Computed values

compound & symmetry & theory & result \\
\hline
PbUCl₆ & P3̄1c & r²SCAN+U & field gradient Vzz (Pb) -1.23 ×10²¹ V/m²; field gradient's asymmetry (Pb) 0.00; field gradient Vzz (Cl) 6.90 ×10²¹ V/m²; field gradient's asymmetry (Cl) 0.37; quadrupole coupling size (Cl) 13.6 MHz; highest NQR line (Cl) 6.97 MHz \\
Ag₂FeScO₄ & P3̄m1 & r²SCAN+U & field gradient Vzz (Ag) -18.7 ×10²¹ V/m²; field gradient's asymmetry (Ag) 0.00; field gradient Vzz (Fe) 4.78 ×10²¹ V/m²; field gradient's asymmetry (Fe) 0.00; field gradient Vzz (Sc) 2.83 ×10²¹ V/m²; field gradient's asymmetry (Sc) 0.00 \\
Tl₂SrP₂O₆ & C2/m & DFT (r2SCAN) & field gradient Vzz (Tl) 5.42 ×10²¹ V/m²; field gradient's asymmetry (Tl) 0.22; field gradient Vzz (Sr) 1.48 ×10²¹ V/m²; field gradient's asymmetry (Sr) 0.66; quadrupole coupling size (Sr) 10.9 MHz; highest NQR line (Sr) 1.75 MHz \\
LiCuRhF₆ & C2/c & r²SCAN+U & field gradient Vzz (Li) -0.082 ×10²¹ V/m²; field gradient's asymmetry (Li) 0.35; quadrupole coupling size (Li) 0.079 MHz; highest NQR line (Li) 0.040 MHz; field gradient Vzz (Cu) 27.9 ×10²¹ V/m²; field gradient's asymmetry (Cu) 0.48 \\
K₄EuGe₂Se₆ & C2 & r²SCAN+rVV10 & field gradient Vzz (Eu) -2.98 ×10²¹ V/m²; field gradient's asymmetry (Eu) 0.17; quadrupole coupling size (Eu) 65.0 MHz; highest NQR line (Eu) 19.4 MHz; field gradient Vzz (Ge) -5.54 ×10²¹ V/m²; field gradient's asymmetry (Ge) 0.10 \\
LiTlZnTe₂ & C2/m & r²SCAN+rVV10 & field gradient Vzz (Zn) 1.66 ×10²¹ V/m²; field gradient's asymmetry (Zn) 0.57; quadrupole coupling size (Zn) 4.89 MHz; highest NQR line (Zn) 1.39 MHz \\
CaLaGe₃ & Cmcm & DFT (r2SCAN) & field gradient Vzz (Ca) 0.64 ×10²¹ V/m²; field gradient's asymmetry (Ca) 0.97; quadrupole coupling size (Ca) 0.628 MHz; highest NQR line (Ca) 0.121 MHz; field gradient Vzz (La) -7.14 ×10²¹ V/m²; field gradient's asymmetry (La) 0.38 \\
In2SeS2 & I41md & r²SCAN+rVV10 & field gradient Vzz (In) -9.55 ×10²¹ V/m²; field gradient's asymmetry (In) 0.66; quadrupole coupling size (In) 178 MHz; highest NQR line (In) 28.6 MHz; field gradient Vzz (Se) -35.0 ×10²¹ V/m²; field gradient's asymmetry (Se) 0.22 \\
Y₄PSe₃ & Cmmm & DFT (r2SCAN) & field gradient Vzz (P) 0.32 ×10²¹ V/m²; field gradient's asymmetry (P) 0.46 \\
YCo₂ZnGe₂ & P3̄m1 & DFT (r2SCAN) & field gradient Vzz (Y) 0.37 ×10²¹ V/m²; field gradient's asymmetry (Y) 0.53; field gradient Vzz (Co) 2.10 ×10²¹ V/m²; field gradient's asymmetry (Co) 0.15; quadrupole coupling size (Co) 21.4 MHz; highest NQR line (Co) 4.57 MHz \\
CsAg2HfF8 & C2/m & DFT (r2SCAN) & field gradient Vzz (Cs) -14.8 ×10²¹ V/m²; field gradient's asymmetry (Cs) 0.12; quadrupole coupling size (Cs) 1.23 MHz; highest NQR line (Cs) 0.262 MHz; field gradient Vzz (Ag) 8.34 ×10²¹ V/m²; field gradient's asymmetry (Ag) 0.39 \\
SrPd₂InGe & P4/nmm & DFT (r2SCAN) & field gradient Vzz (Sr) 1.95 ×10²¹ V/m²; field gradient's asymmetry (Sr) 0.00; quadrupole coupling size (Sr) 14.4 MHz; highest NQR line (Sr) 2.40 MHz; field gradient Vzz (In) -5.82 ×10²¹ V/m²; field gradient's asymmetry (In) 0.00 \\
Cu₂InGe & P2₁/m & DFT (r2SCAN) & field gradient Vzz (Cu) -3.61 ×10²¹ V/m²; field gradient's asymmetry (Cu) 0.80; quadrupole coupling size (Cu) 19.2 MHz; highest NQR line (Cu) 10.6 MHz; field gradient Vzz (In) -4.54 ×10²¹ V/m²; field gradient's asymmetry (In) 0.42 \\
CrTa₂SeS₅ & Cm & r²SCAN+rVV10 & field gradient Vzz (Cr) 0.54 ×10²¹ V/m²; field gradient's asymmetry (Cr) 0.32; quadrupole coupling size (Cr) 1.95 MHz; highest NQR line (Cr) 0.994 MHz; field gradient Vzz (Ta) -22.9 ×10²¹ V/m²; field gradient's asymmetry (Ta) 0.17 \\
Na₂HPO₄·H₂O & P1̄ & DFT (r2SCAN) & field gradient Vzz (P) 4.96 ×10²¹ V/m²; field gradient's asymmetry (P) 0.33 \\
In₄As₃Te & I4̄2m & r²SCAN+rVV10 & field gradient Vzz (In) 11.1 ×10²¹ V/m²; field gradient's asymmetry (In) 0.01; quadrupole coupling size (In) 207 MHz; highest NQR line (In) 34.6 MHz \\